formula & symmetry & theory & result \\
\hline
FeNi$_2$Cu & P4/mmm & r2SCAN meta-GGA & imaginary part of the interband dielectric function at 3 eV 12; imaginary part of the interband dielectric function at 5 eV 5.1 \\
TiAg$_2$ & P4/nmm & r2SCAN meta-GGA & imaginary part of the interband dielectric function at 3 eV 7.1; imaginary part of the interband dielectric function at 5 eV 4.8 \\
ε-NbN & - & r2SCAN meta-GGA & imaginary part of the interband dielectric function at 0.5 eV 2.7; imaginary part of the interband dielectric function at 0.75 eV 2.7; imaginary part of the interband dielectric function at 1 eV 4.3; imaginary part of the interband dielectric function at 1.25 eV 7.0; imaginary part of the interband dielectric function at 1.5 eV 7.5; imaginary part of the interband dielectric function at 2 eV 17 \\
YCuPH & P4/nmm & r2SCAN meta-GGA & imaginary part of the interband dielectric function at 3 eV 11; imaginary part of the interband dielectric function at 5 eV 7.5 \\
ScHf$_3$ & Imm2 & r2SCAN meta-GGA & imaginary part of the interband dielectric function at 3 eV 18; imaginary part of the interband dielectric function at 5 eV 6.1 \\
Zn4Ga & R-3m & r2SCAN meta-GGA & imaginary part of the interband dielectric function at 3 eV 11; imaginary part of the interband dielectric function at 5 eV 1.6 \\
antiperovskite Y$_3$TlC & - & r2SCAN meta-GGA & imaginary part of the interband dielectric function at 0.5 eV 21; imaginary part of the interband dielectric function at 0.75 eV 17; imaginary part of the interband dielectric function at 1 eV 15; imaginary part of the interband dielectric function at 1.25 eV 13; imaginary part of the interband dielectric function at 1.5 eV 17; imaginary part of the interband dielectric function at 2 eV 17 \\
Nb$_4$VMo & P$\bar{3}$m1 & r2SCAN meta-GGA & imaginary part of the interband dielectric function at 3 eV 19; imaginary part of the interband dielectric function at 5 eV 17 \\
Cu$_3$RuS$_4$ & I$\bar{4}$2m & r2SCAN meta-GGA & imaginary part of the interband dielectric function at 0.5 eV 42; imaginary part of the interband dielectric function at 0.75 eV 28; imaginary part of the interband dielectric function at 1 eV 26; imaginary part of the interband dielectric function at 1.25 eV 24; imaginary part of the interband dielectric function at 1.5 eV 26; imaginary part of the interband dielectric function at 2 eV 16 \\
Zr$_6$PdP$_2$ & P$\bar{6}$2m & r2SCAN meta-GGA & imaginary part of the interband dielectric function at 0.5 eV 74; imaginary part of the interband dielectric function at 0.75 eV 38; imaginary part of the interband dielectric function at 1 eV 37; imaginary part of the interband dielectric function at 1.25 eV 36; imaginary part of the interband dielectric function at 1.5 eV 31; imaginary part of the interband dielectric function at 2 eV 22 \\
La2Pd4AuSn3 & P-4m2 & r2SCAN meta-GGA & imaginary part of the interband dielectric function at 3 eV 8.7; imaginary part of the interband dielectric function at 5 eV 7.1 \\
La$_2$ScAl$_2$ & P4/mbm & r2SCAN meta-GGA & imaginary part of the interband dielectric function at 0.5 eV 50; imaginary part of the interband dielectric function at 0.75 eV 58; imaginary part of the interband dielectric function at 1 eV 47; imaginary part of the interband dielectric function at 1.25 eV 29; imaginary part of the interband dielectric function at 1.5 eV 17; imaginary part of the interband dielectric function at 2 eV 15 \\
WRh2Pt & Amm2 & r2SCAN meta-GGA & imaginary part of the interband dielectric function at 0.5 eV 84; imaginary part of the interband dielectric function at 0.75 eV 49; imaginary part of the interband dielectric function at 1 eV 41; imaginary part of the interband dielectric function at 1.25 eV 38; imaginary part of the interband dielectric function at 1.5 eV 40; imaginary part of the interband dielectric function at 2 eV 42 \\
CaLa$_2$Au$_6$ & P6/mmm & r2SCAN meta-GGA & imaginary part of the interband dielectric function at 3 eV 5.3; imaginary part of the interband dielectric function at 5 eV 6.2 \\
Nb$_2$PdSn & Immm & r2SCAN meta-GGA & imaginary part of the interband dielectric function at 3 eV 16; imaginary part of the interband dielectric function at 5 eV 11 \\
ScNiPtZn & F$\bar{4}$3m & r2SCAN meta-GGA & imaginary part of the interband dielectric function at 0.5 eV 95; imaginary part of the interband dielectric function at 0.75 eV 26; imaginary part of the interband dielectric function at 1 eV 18; imaginary part of the interband dielectric function at 1.25 eV 18; imaginary part of the interband dielectric function at 1.5 eV 13; imaginary part of the interband dielectric function at 2 eV 13 \\
La$_2$NiAuC & P4/mmm & r2SCAN meta-GGA & imaginary part of the interband dielectric function at 0.5 eV 40; imaginary part of the interband dielectric function at 0.75 eV 29; imaginary part of the interband dielectric function at 1 eV 23; imaginary part of the interband dielectric function at 1.25 eV 21; imaginary part of the interband dielectric function at 1.5 eV 18; imaginary part of the interband dielectric function at 2 eV 15 \\
hexagonal ZrO & P$\bar{6}$2m & r2SCAN meta-GGA & imaginary part of the interband dielectric function at 0.5 eV 0.01; imaginary part of the interband dielectric function at 0.75 eV 1.4; imaginary part of the interband dielectric function at 1 eV 3.2; imaginary part of the interband dielectric function at 1.25 eV 4.4; imaginary part of the interband dielectric function at 1.5 eV 10; imaginary part of the interband dielectric function at 2 eV 22 \\
Y2ZrAg & P4/mmm & r2SCAN meta-GGA & imaginary part of the interband dielectric function at 0.5 eV 53; imaginary part of the interband dielectric function at 0.75 eV 40; imaginary part of the interband dielectric function at 1 eV 42; imaginary part of the interband dielectric function at 1.25 eV 34; imaginary part of the interband dielectric function at 1.5 eV 27; imaginary part of the interband dielectric function at 2 eV 18 \\
Cu$_5$Sn & C2 & r2SCAN meta-GGA & imaginary part of the interband dielectric function at 0.5 eV 122; imaginary part of the interband dielectric function at 0.75 eV 58; imaginary part of the interband dielectric function at 1 eV 38; imaginary part of the interband dielectric function at 1.25 eV 28; imaginary part of the interband dielectric function at 1.5 eV 13; imaginary part of the interband dielectric function at 2 eV 7.8 \\
TbCuGe & P6$_3$mc & r2SCAN meta-GGA & imaginary part of the interband dielectric function at 3 eV 8.3; imaginary part of the interband dielectric function at 5 eV 9.9 \\
ordered Pd$_2$Sb$_{0.5}$As$_{0.5}$ & Cmc2$_1$ & r2SCAN meta-GGA & imaginary part of the interband dielectric function at 0.5 eV 66; imaginary part of the interband dielectric function at 0.75 eV 51; imaginary part of the interband dielectric function at 1 eV 50; imaginary part of the interband dielectric function at 1.25 eV 39; imaginary part of the interband dielectric function at 1.5 eV 30; imaginary part of the interband dielectric function at 2 eV 19 \\
TaV$_5$Mo$_6$ & Immm & r2SCAN meta-GGA & imaginary part of the interband dielectric function at 0.5 eV 62; imaginary part of the interband dielectric function at 0.75 eV 37; imaginary part of the interband dielectric function at 1 eV 29; imaginary part of the interband dielectric function at 1.25 eV 28; imaginary part of the interband dielectric function at 1.5 eV 29; imaginary part of the interband dielectric function at 2 eV 27 \\
Ca$_2$Rh$_4$InGe$_3$ & P$\bar{4}$m2 & r2SCAN meta-GGA & imaginary part of the interband dielectric function at 3 eV 7.9; imaginary part of the interband dielectric function at 5 eV 6.0 \\
Ca2Ge3 & Cmcm & r2SCAN meta-GGA & imaginary part of the interband dielectric function at 3 eV 14; imaginary part of the interband dielectric function at 5 eV 7.0 \\
Y$_3$Pt$_5$ & Cmmm & r2SCAN meta-GGA & imaginary part of the interband dielectric function at 3 eV 11; imaginary part of the interband dielectric function at 5 eV 8.7 \\
BaCuTe$_2$Se$_4$ & I$\bar{4}$2m & r2SCAN+rVV10 & imaginary part of the interband dielectric function at 3 eV 6.1; imaginary part of the interband dielectric function at 5 eV 6.7 \\
NaAu$_2$ & Fd$\bar{3}$m & r2SCAN meta-GGA & imaginary part of the interband dielectric function at 0.5 eV 16; imaginary part of the interband dielectric function at 0.75 eV 14; imaginary part of the interband dielectric function at 1 eV 22; imaginary part of the interband dielectric function at 1.25 eV 47; imaginary part of the interband dielectric function at 1.5 eV 22; imaginary part of the interband dielectric function at 2 eV 5.8 \\
LiLaPdGe$_2$ & I$\bar{4}$m2 & r2SCAN meta-GGA & imaginary part of the interband dielectric function at 0.5 eV 19; imaginary part of the interband dielectric function at 0.75 eV 30; imaginary part of the interband dielectric function at 1 eV 23; imaginary part of the interband dielectric function at 1.25 eV 12; imaginary part of the interband dielectric function at 1.5 eV 12; imaginary part of the interband dielectric function at 2 eV 12 \\
ZrPd$_2$Pt & Cmcm & r2SCAN meta-GGA & imaginary part of the interband dielectric function at 0.5 eV 15; imaginary part of the interband dielectric function at 0.75 eV 14; imaginary part of the interband dielectric function at 1 eV 22; imaginary part of the interband dielectric function at 1.25 eV 28; imaginary part of the interband dielectric function at 1.5 eV 25; imaginary part of the interband dielectric function at 2 eV 29 \\
MgZn$_2$Sb$_2$ & P$\bar{3}$m1 & r2SCAN meta-GGA & imaginary part of the interband dielectric function at 3 eV 35; imaginary part of the interband dielectric function at 5 eV 8.0 \\
La$_3$C$_2$Br$_3$ & C222$_1$ & r2SCAN+rVV10 & imaginary part of the interband dielectric function at 3 eV 3.7; imaginary part of the interband dielectric function at 5 eV 2.9 \\